Computed values

| Crystal | Symmetry | Method | Remark | Total magnetic moment [μB per formula unit] |
|---|---|---|---|---|
| Ti4CoIrAl4 | P-1 | HSE06 | another spin order may be lower | 2.66 |
| barium molybdenum selenide (BaMo<sub>3</sub>Se<sub>3</sub>) | P6<sub>3</sub>/m, hexagonal | r2SCAN+rVV10 | - | 0.00 |
| intermetallic CuNi | P4/mmm, tetragonal | r2SCAN | - | 0.62 |
| intermetallic W<sub>2</sub>MnPtNi<sub>2</sub> | P4mm, tetragonal | LAK | not the ground state | 4.40 |
| C<sub>2</sub>CrTi<sub>3</sub> | P6<sub>3</sub>/mmc, hexagonal | PBE | another spin order may be lower | 1.96 |
| AgCo<sub>3</sub>In<sub>4</sub>Ni<sub>3</sub>Pd | Pm, monoclinic | PBEsol | another spin order may be lower | 4.20 |
| C<sub>2</sub>Mn<sub>4</sub>Ti<sub>5</sub>V<sub>2</sub>Zr | I-4m2, tetragonal | r2SCAN | - | 4.51 |
| ScCrO3 | C2 | r2SCAN | - | 0.00 |
| BiAsO3 | P21/c | HSE06 | - | 0.00 |
| barium molybdenum nitride (Ba<sub>5</sub>Mo<sub>2</sub>N<sub>7</sub>) | P-1, triclinic | r2SCAN | - | 0.00 |
| MgAgAs-type ErPdSb | - | r2SCAN+rVV10 | 4f moments left out | 0.00 |
| V2Ni3 | Cmcm | HSE06 | other calculations of this phase find no net moment | 3.50 |
| rubidium iron molybdenum oxide (RbFeMo<sub>2</sub>O<sub>8</sub>) | P-3m1, trigonal | revPBE | in its own antiferromagnetic order | 0.00 |
| intermetallic CoNi<sub>6</sub>Zn | Fm-3m, cubic | r2SCAN | - | 5.73 |
| Fe2TaGa | Fm-3m | PBE | - | 0.00 |
| intermetallic V<sub>5</sub>Ru<sub>6</sub>Zn | Cmmm, orthorhombic | r2SCAN | - | 2.19 |
| CsGeSe<sub>2</sub> | C2/m, monoclinic | r2SCAN+rVV10 | - | 0.00 |
| CaSmNi2Ga2 | P4mm | r2SCAN | 4f moments left out | 0.00 |
| tantalum oxide (Ta<sub>2</sub>O<sub>3</sub>) | R-3, rhombohedral | r2SCAN+rVV10 | - | 0.00 |
| AuSbTe | P-3m1 | r2SCAN+rVV10 | - | 0.00 |
| CuMg2IrO6 | R3 | r2SCAN | - | 0.00 |
| intermetallic MnCuZn<sub>2</sub> | P4/mmm, tetragonal | LDA | other calculations of this phase find no net moment | 2.24 |
| BaTiF6 | R-3m | r2SCAN | - | 0.00 |
| intermetallic BaCuGa | P-1, triclinic | r2SCAN+rVV10 | - | 0.4 |